With r2SCAN+rVV10, we obtain for orthorhombic Ag3Br3F (space group Cmcm, #63) a cell volume of 635.6 Å³ and a number of atoms in the cell of 28.
With PET-MAD-S 1.6 (machine-learned potential), we obtain for rhombohedral LaYO3 (lanthanum yttrium oxide) (space group R-3, #148) a volume of the conventional unit cell (hexagonal axes) of 480.2 Å³ and a number of atoms in the cell of 30.
With GGA-PBEsol, we obtain for cubic BeMg3S4 (space group P-43m, #215) a cell volume V of 161.5 Å³ and a number of formula units Z of 1.
With r²SCAN, we obtain for RbSrF3 (space group R3c) a conventional cell volume (hexagonal axes, Z = 6) of 611.4 Å³.
Calculations on HfScInAl (space group I4/mmm) with r²SCAN yield a volume of the unit cell of 324.3 Å³ and a number of formula units Z of 4.
Calculations on Sc5Pt2Au3Sn3Bi2 (space group Imm2) with HSE yield a conventional cell volume of 677.1 Å³, a number of atoms in the cell of 30 and a volume per atom of 22.57 Å³.
Calculations on monoclinic Au2Ag8InSb (space group C2/m, #12) with TM yield a cell volume (Z = 2) of 424.9 Å³.
With r2SCAN+U, we obtain for Cu2NiSiO5 (space group P1) a unit-cell volume (Z = 2) of 200.5 Å³.
With r²SCAN, we obtain for cubic LiHfPdAl (space group F-43m, #216) a cell volume V (16 atoms) of 248.4 Å³.
Calculations on orthorhombic Sr2Al3 (space group Fdd2, #43) with PET-OMAD-S (machine-learned potential) yield a unit cell volume of 1086 Å³ and a number of atoms in the cell of 40.
Calculations on orthorhombic Tl2Si2O5 (space group Pbcn, #60) with HSE yield a unit cell volume of 644.8 Å³, a number of atoms in the cell of 36 and a volume per atom of 17.91 Å³.
With r²SCAN, we obtain for SrYMgIn (space group F-43m) a cell volume (16 atoms) of 480.6 Å³ and a volume per atom of 30.04 Å³.
Calculations on rhombohedral SbBr3 (antimony tribromide) (space group R-3, #148) with PBE+D3(BJ) yield a conventional cell volume (hexagonal axes) of 808.5 Å³, a number of formula units Z of 6 and a volume per atom of 33.69 Å³.
Calculations on hexagonal zinc indium sulfide (space group P-3m1, #164) with r2SCAN+D3(BJ) yield a unit-cell volume of 322.8 Å³ and a number of formula units Z of 2.
Calculations on orthorhombic LiNbB4 (space group Immm, #71) with GGA-PBEsol yield a volume of the unit cell of 105.6 Å³ and a number of formula units Z of 2.
With r²SCAN, we obtain for Rb6(AsF6)F6 (space group R-3) a volume of the unit cell (hexagonal axes, 57 atoms) of 1374 Å³.